Simulation summary

| Compound | Space group | Method | Remark | Result |
|---|---|---|---|---|
| CsAlTiO4 | R-3m | DFT (r2SCAN) | - | unit cell volume (hexagonal axes) 835.0 Å³; number of atoms in the cell 42; volume per atom 19.88 Å³ |
| SrSnS3 | Pm-3m | DFT-PBEsol | - | unit cell volume (5 atoms) 123.3 Å³ |
| In2AlN2Sb | I-4m2 | PET-MAD-S 1.6 (machine-learned potential) | - | conventional cell volume (12 atoms) 219.6 Å³; volume per atom 18.30 Å³ |
| LiGdSn2 | Cmcm | DFT (r2SCAN) | - | conventional cell volume (16 atoms) 377.4 Å³ |
| NbZrC | P3m1 | DFT-PBEsol | - | cell volume V 45.11 Å³; number of atoms in the cell 3 |
| ordered PbTe0.5Se0.5 | R-3m | DFT (r2SCAN) | - | unit cell volume (hexagonal axes) 384.8 Å³; number of atoms in the cell 12 |
| ZnNiTe2 | P-3m1 | DFT-PBEsol | - | cell volume V 80.26 Å³; number of formula units Z 1 |
| Be3N2 | R-3c | DFT-PBE | - | cell volume V (hexagonal axes) 201.6 Å³; number of formula units Z 6 |
| Sc2SbTe | P-6m2 | DFT (r2SCAN) | - | unit cell volume 103.7 Å³; number of atoms in the cell 4 |
| V2NbN3 | P-6 | DFT (LDA) | - | volume of the unit cell (Z = 1) 57.82 Å³ |
| ordered Sr0.5Ca0.5Te | P4/mmm | PET-MAD-S 1.6+D3(BJ) (machine-learned potential) | - | unit cell volume 137.6 Å³; number of atoms in the cell 4 |
| FeCoNi2 | P4/mmm | DFT (r2SCAN) | - | unit cell volume 43.42 Å³; number of formula units Z 1; volume per atom 10.86 Å³ |
| MoAg | R-3m | DFT-PBE | - | conventional cell volume (hexagonal axes, Z = 3) 98.85 Å³ |
| MnPt4 | P2/m | DFT (r2SCAN) | - | unit cell volume (10 atoms) 150.9 Å³ |
| ordered InTe0.5S0.5 | Pmn2_1 | DFT (LDA) | doubtful: it relaxed to a cell whose proportions differ from the given one's by over 8% | conventional cell volume 214.4 Å³; number of atoms in the cell 8 |
| Ca3Pt2 | R-3 | DFT (r2SCAN) | - | unit cell volume (hexagonal axes) 1125 Å³; number of formula units Z 9; volume per atom 25.00 Å³ |
| CsAuGa2Al4 | P4/mmm | r2SCAN+rVV10 | - | conventional cell volume 170.0 Å³; number of atoms in the cell 8 |
| orthorhombic perovskite SrZrO3 | Pnma | DFT-PBEsol | - | volume of the unit cell (Z = 4) 274.3 Å³; volume per atom 13.71 Å³ |
| WC-type NbN | - | SOGGA | - | volume of the conventional unit cell 21.12 Å³; number of atoms in the cell 2 |
| ordered Si0.5Ge0.5 | Pmma | AM05 | - | volume of the conventional unit cell 85.28 Å³; number of atoms in the cell 4 |
| NiCu3 | Pm-3m | DFT-PBE | - | volume of the unit cell 46.62 Å³; number of atoms in the cell 4 |
| Ni3Si | P63/mmc | DFT-PBEsol | - | cell volume 83.11 Å³; number of formula units Z 2 |
| B1 NbC | - | DFT-PBEsol | - | unit cell volume (8 atoms) 87.97 Å³ |
| Li2LuCl5 | I4/m | DFT (LDA) | - | unit-cell volume (16 atoms) 340.5 Å³ |